Computed values

| Formula | Space group | System | Theory | Remark | Result | measured |
|---|---|---|---|---|---|---|
| K₆TeCl₄ | Cmcm | - | r2SCAN+rVV10 | - | Cl 3p PDOS per atom integrated over occupied states 5.8; centre of gravity of the occupied Cl 3p states with respect to the top of the valence band -3.81 eV | - |
| Rb₂TeF₆ | I4/m | - | r2SCAN meta-GGA | - | conduction-band density-of-states effective mass 7.0 m0; NC (300 K) 4.7e+20 per cm³; splitting between the lowest and second-lowest conduction bands 0.21 eV; hole effective mass mh* 9.8 m0; density of states effective mass of holes 20 m0; valence-band effective DOS at 300 K 2.2e+21 per cm³ | - |
| ordered Ga₀.₅In₀.₅O | R-3m | - | r2SCAN meta-GGA | - | electronic DOS in a window of about ±0.4 eV centered on the Fermi energy 0.111 states/eV per atom | - |
| InBrCl2 | C2/m | - | r2SCAN+rVV10 | - | mean atomic volume 27.9 Å^3/atom | - |
| Ni₂Mg₂Sr | I4/mmm | - | r2SCAN meta-GGA | - | Ni–Ni nearest-neighbor distance 2.29 Å; minimum magnesium–nickel bond distance d_min 2.69 Å; minimum strontium–nickel bond distance d_min 3.23 Å | - |
| HfK₂F₆ | C2/c | - | r2SCAN meta-GGA | - | cohesive energy Ec including the spin-orbit interaction 5.15 eV/atom | - |
| Ru₃La₂B₅ | C2 | 99Ru Mössbauer spectrum | r2SCAN meta-GGA | - | mean IS (vs. metallic Ru) -0.05 mm/s | - |
| BeCoNpP₂ | I-4m2 | - | r2SCAN meta-GGA | - | computed Eg (with SOC) 0.00 eV | - |
| GaCuPdIr | F-43m | - | r2SCAN meta-GGA | - | DOS(EF) (with SOC) 0.33 per eV per atom | - |
| FeCsIO₆ | P312 | - | HSE06 hybrid DFT | - | computed energy gap 1.50 eV | - |
| Al(100) (Fm-3m)/ZnGa₂S₄(100) (I-4) interface | - | - | r2SCAN+rVV10 | - | closest atomic contact across the interface 2.24 Å; dipole-induced potential shift at the interface -1.06 eV | - |
| InPO4 | I41/amd | - | HSE06 hybrid DFT | - | computed minimum direct band gap 5.14 eV; computed Eg (with SOC) 5.14 eV | InPO4 (orthorhombic, Cmcm): band gap 4.5 eV |
| ThCaB₈ | Cmmm | - | r2SCAN meta-GGA | - | average partial charge on calcium by Bader partitioning 1.40 e; average partial charge on thorium by Bader partitioning 1.96 e; average partial charge on boron by Bader partitioning -0.42 e | - |
| AlNaK₂F₆ | Fm-3m | holes | HSE06 + spin-orbit coupling | The holes are so heavy that they may hop rather than move in bands, which the calculation assumes | peak thermoelectric power factor per relaxation time at 300 K 28 ×10¹⁰ W/(m K² s); peak thermoelectric power factor per relaxation time at 600 K 31 ×10¹⁰ W/(m K² s); peak thermoelectric power factor per relaxation time at 900 K 29 ×10¹⁰ W/(m K² s) | - |
| HfTaC2 | P4/nmm | (101) surface, 9.0 Å film | HSE03 | doubtful: it includes the strain energy of another functional's geometry | E_surf 3.96 J/m2 | - |
| ZnTi₃C₂ MAX phase | - | - | r2SCAN meta-GGA | metallic, and in good metals electrons carry most of the heat | carrier thermal conductivity at 300 K according to the Wiedemann–Franz law 31 W/m-K; B/G ratio 1.53; speed of longitudinal sound waves 7.52 km s⁻¹; sound velocity vT (shear mode) 4.45 km s⁻¹; Debye velocity 4.93 km s⁻¹; Debye temp. 631 K; κL,min 1.7 W/m-K | - |